Calculated properties

orthorhombic PbTi2O5 (Pmmn, no. 59)
functional: BEEF-vdW
volume of the conventional unit cell (16 atoms): 235.6 Å³

2H-metallic silver
functional: EAM (force field)
volume of the conventional unit cell: 34.20 Å³
number of atoms in the cell: 2
volume per atom: 17.10 Å³

Ag2Cu7Sn2In (P3m1)
functional: SevenNet-l3i5 (machine-learned potential)
volume of the conventional unit cell (Z = 1): 186.9 Å³

hexagonal SmH3O3
functional: DFT-PBE
volume of the conventional unit cell (14 atoms): 132.7 Å³
volume per atom: 9.476 Å³

monoclinic V8NiPd3 (C2/m, no. 12)
functional: DFT-r2SCAN
volume of the conventional unit cell: 320.4 Å³
number of formula units Z: 2
volume per atom: 13.35 Å³

monoclinic K2PbSnGeSe4 (Cm, no. 8)
functional: DFT-r2SCAN
volume of the conventional unit cell (Z = 2): 535.0 Å³

trigonal HfCrCN (P3m1, no. 156)
functional: PET-OMat-S (machine-learned potential)
volume of the conventional unit cell: 40.62 Å³
number of atoms in the cell: 4
volume per atom: 10.16 Å³

La4NS3 (Cmmm)
functional: DFT-r2SCAN
volume of the conventional unit cell (Z = 2): 381.1 Å³

Zr2VSi2Ge (Cmmm)
functional: DFT-r2SCAN
volume of the conventional unit cell: 199.3 Å³
number of formula units Z: 2

Sc6Rh8Pt8Si7 (Fm-3m)
functional: DFT-r2SCAN
volume of the conventional unit cell: 1755 Å³
number of formula units Z: 4

MgCu2Zn4 (R-3m)
functional: DFT-PBEsol
volume of the conventional unit cell (hexagonal axes): 287.4 Å³
number of formula units Z: 3

4H(b)-tantalum(IV) selenide
functional: r²SCAN+D3(BJ)
volume of the conventional unit cell: 262.9 Å³
number of formula units Z: 4

rhombohedral Cu2Pt (R32, no. 155)
functional: MACE-MPA-0 (machine-learned potential)
volume of the conventional unit cell (hexagonal axes): 241.3 Å³
number of atoms in the cell: 18

rhombohedral Be2Zn2Se3Te (R3m, no. 160)
functional: sX-LDA
volume of the conventional unit cell (hexagonal axes): 499.1 Å³
number of formula units Z: 3
volume per atom: 20.80 Å³

Si (Cmcm)
functional: optB88-vdW
volume of the conventional unit cell (4 atoms): 68.02 Å³

tetragonal SrPd3B (I4mm, no. 107)
functional: DFT-r2SCAN
volume of the conventional unit cell (Z = 2): 165.5 Å³
volume per atom: 16.55 Å³